First-principles data

Formula, Symmetry, Method, Optical absorption coefficient for vertical transitions at a wavelength of 589 nm [per μm], Limiting efficiency of a 0.5-micrometre-thick solar cell based on the direct absorption spectrum [%]
Cs2TlCrBr6, Fm-3m, r2SCAN+U+rVV10 shifted to the HSE06 gap, 0.00, 11.5
SrCaAuP, F-43m, r2SCAN shifted to the HSE06 gap, 37, 22.3
KBiO3, Pn-3, r2SCAN shifted to the HSE06 gap, 0.00, 10.1
Pb7SnTe8, Fm-3m, r2SCAN+rVV10 shifted to the HSE06 gap, 83, 19.1